Crystal	Space group	Case	Method	Remark	Result	observed
SnGeTe₂	R3̄m	-	r²SCAN+rVV10	-	energy above hull 36 meV/atom; cohesive energy 3.27 eV/atom; density 6.41 g/cm³; formation energy with spin-orbit coupling -0.128 eV/atom	-
layered CoLiO₂	-	-	LDA	the highest polar mode's	TO phonon at Γ 563 cm⁻¹	-
PbRhNb	F4̄3m	-	PET-OMat-S (machine-learned potential)	-	bulk modulus 145 GPa	-
loellingite FeAs₂	-	-	r²SCAN	-	electrons per atom (filled shells, Fe 3d) 7.0; band centre from the valence band top (filled shells, Fe 3d) -1.36 eV; electrons per atom (filled shells, As 4s) 1.7; band centre from the valence band top (filled shells, As 4s) -10.79 eV; electrons per atom (filled shells, As 4p) 3.4; band centre from the valence band top (filled shells, As 4p) -3.42 eV	-
NiCo₃	Imm2	-	r²SCAN	-	density 9.20 g/cm³	-
As₅Te₇At	Cm	-	r²SCAN+rVV10	-	volume 30.4 Å³/atom	-
HfSiO4	I41/amd	+0.5% uniaxial strain along [001]	HSE06	-	lattice constant a 6.581 Å; lattice constant c 5.989 Å; density 6.928 g/cm³; mean distance to the nearest neighbour 1.706 Å; shortest distance from Si to its first shell of neighbours 1.623 Å; longest distance from Si to its first shell of neighbours 1.623 Å	unstrained HfSiO4 (hafnon, zircon type, I41/amd): a = 6.58, c = 5.98 Å (X-ray diffraction); unstrained HfSiO4 (zircon type (hafnon), I41/amd): density = 6.97 g/cm³ (synthetic)
Al₃PdRhNiZr₃	P6̄	-	r²SCAN	-	plasma energy 3.0 eV; root mean square Fermi speed 0.39 ×10⁶ m/s; states of both spins at Fermi level 0.37 per eV per atom; electron phonon coupling lambda 0.32; transport electron phonon coupling 0.37; phonon energy below which half of the transport coupling lies 15 meV	-